DFT (r2SCAN) gives FeNi4SbTe2 [Pc] a volume of the unit cell (16 atoms) of 297.0 Å³.
DFT (r2SCAN) predicts that β-Si3N4 [P63/m] has a volume of the unit cell of 145.6 Å³, a number of atoms in the cell of 14 and a volume per atom of 10.40 Å³.
DFT-PBEsol predicts that Au₃Cu₂Ag [C2/m] has a volume of the unit cell of 181.7 Å³, a number of formula units Z of 2 and a volume per atom of 15.14 Å³.
PET-OMat-S (machine-learned potential) gives La₂ScAlO₆ [R3̄] a volume of the unit cell (hexagonal axes) of 369.4 Å³ and a number of formula units Z of 3.
AM05 predicts that AsTe₂ [P3̄m1] has a volume of the unit cell (Z = 1) of 81.16 Å³ and a volume per atom of 27.05 Å³.
DFT-PBEsol gives CaC2 [I4/mmm] a volume of the unit cell of 92.50 Å³ and a number of formula units Z of 2.
r2SCAN+rVV10 gives RbMo4O12 [C2/m] a volume of the unit cell (Z = 2) of 523.9 Å³ and a volume per atom of 15.41 Å³.
DFT-PBEsol gives ordered CaZr₀.₅Ti₀.₅O₃ [Amm2] a volume of the unit cell of 259.7 Å³ and a number of atoms in the cell of 20.
DFT (r2SCAN) predicts that ordered Ga₀.₇₅Al₀.₂₅P₀.₇₅As₀.₂₅ [Pmm2] has a volume of the unit cell (8 atoms) of 167.3 Å³.
BEEF-vdW predicts that BaPb₂Hf₃O₉ [Cmmm] has a volume of the unit cell (Z = 2) of 437.1 Å³.
SevenNet-l3i5 (machine-learned potential) gives SnPbCd₂SeTe₃ [Pm] a volume of the unit cell (Z = 1) of 278.9 Å³.
DFT (LDA) gives Cu2InAlO4 [P-3m1] a volume of the unit cell of 92.06 Å³, a number of formula units Z of 1 and a volume per atom of 11.51 Å³.
DFT-PBEsol predicts that HfTa₂NbO₈ [Imm2] has a volume of the unit cell of 285.0 Å³ and a number of atoms in the cell of 24.
SevenNet-0 (machine-learned potential) predicts that NaAcPH [P4/nmm] has a volume of the unit cell (Z = 2) of 168.7 Å³.
hybrid DFT (HSE06) gives LiCu₂PS₄ [Pmn2₁] a volume of the unit cell (Z = 2) of 292.2 Å³.
r2SCAN+rVV10 predicts that BaCdSbF [P4/nmm] has a volume of the unit cell (Z = 2) of 204.0 Å³.
DFT (r2SCAN) gives TiPd₈In₂ [C2/m] a volume of the unit cell (Z = 2) of 346.9 Å³ and a volume per atom of 15.77 Å³.
DFT-PBEsol gives Zr₃In [Pm3̄n] a volume of the unit cell of 172.9 Å³ and a number of atoms in the cell of 8.
hybrid DFT (HSE06) predicts that BaSiTeO6 [P312] has a volume of the unit cell (Z = 1) of 124.9 Å³ and a volume per atom of 13.88 Å³.
DFT (r2SCAN) predicts that LaRuPbSi [P2₁/m] has a volume of the unit cell (Z = 2) of 179.6 Å³.
r2SCAN+rVV10 predicts that K2PdBrCl3 [Amm2] has a volume of the unit cell of 406.6 Å³ and a number of atoms in the cell of 14.
BLYP gives LaRuGe [P4/nmm] a volume of the unit cell of 141.5 Å³ and a number of formula units Z of 2.
DFT (r2SCAN) predicts that ScPtZn₁₁ [C2/m] has a volume of the unit cell of 387.1 Å³ and a number of atoms in the cell of 26.
DFT (r2SCAN) predicts that Ca2Ta2O7 [P21] has a volume of the unit cell of 561.9 Å³, a number of atoms in the cell of 44 and a volume per atom of 12.77 Å³.